Calculated properties

Task: estimate the r2SCAN result for orthorhombic Ta4Ga2N (space group Pbam).
Answer: shortest Ta–N bond length 2.16 Å and distance between nearest gallium atoms 2.65 Å

Task: estimate the r2SCAN result for rhombohedral YNi2CuGa4 (space group R-3m).
Answer: real part ε1 of the complex permittivity for 633 nm light -1.3 and ε″(633 nm) 11

Q: What does r2SCAN give for hexagonal ZnZr4N2S (space group P-6m2)?
A: The shear modulus G is 91.2 GPa, the tensile modulus is 229 GPa, the negative ratio of transverse to axial strain is 0.26, the density ρ is 6.54 g/cm3, the B is 156 GPa and the Ranganathan–Ostoja-Starzewski anisotropy index is 0.11.

Q: What does HSE06 give for monoclinic LiPaI4 (space group C2/m)?
A: The calculated Eg^dir is 0.84 eV.

Q: What does HSE06 + spin-orbit coupling give for holes in the valence band of orthorhombic Sc3GaO6 (space group Cmc21)?
A: The Seebeck coefficient α for a doping density of 1e+18/cm³ at 600 K is 711 μV/K, the Seebeck coefficient α for a doping density of 1e+19/cm³ at 600 K is 513 μV/K, the Seebeck coefficient α for a doping density of 1e+20/cm³ at 600 K is 320 μV/K and the Seebeck coefficient α for a doping density of 1e+21/cm³ at 600 K is 165 μV/K.

Q: What does HSE06 give for perovskite EuNiO3 (space group Pnma)?
A: The calculated energy band gap is 0.0 eV.

Task: estimate the WC result for orthorhombic Ag2CuAl (space group Imm2) (remark: doubtful: it includes the strain energy of another functional's geometry).
Answer: enthalpy of formation -0.1 eV/atom

Task: estimate the r2SCAN+U+rVV10 result for C12H18MnO14S2 (space group P-1).
Answer: energy above the convex hull 106 meV per atom and density ρ 1.86 g/cm3

Q: What does rVV10 give for C11H15CuCl2N2O2 (space group P1) (at 2 GPa) (remark: doubtful: the cell isn't fully relaxed; without LO-TO splitting)?
A: The highest-frequency Γ mode without LO–TO splitting is 3351 cm^-1.

Task: estimate the r2SCAN result for rhombohedral Ca6Cr2N6H (space group R-3).
Answer: K0 95 GPa

Q: What does r2SCAN+U give for monoclinic SrNiP2O7 (space group P21/c)?
A: The modulus of the nickel nuclear quadrupole coupling e²Qq/h is 28.6 MHz and the Ni NQR frequency ν_NQR (highest line) is 14.9 MHz.

Task: estimate the HSE06 result for tetragonal SrCoRhGe2 (space group I-4m2).
Answer: calculated energy band gap 0.0 eV